DFT results

At the derived from ABINIT (r2SCAN) and from the RPA on formation and cohesion (on r2SCAN's orbitals) level, NaCrSe2 (R-3m) shows a random-phase approximation energy of formation relative to the DFT value of 0.06 eV/atom.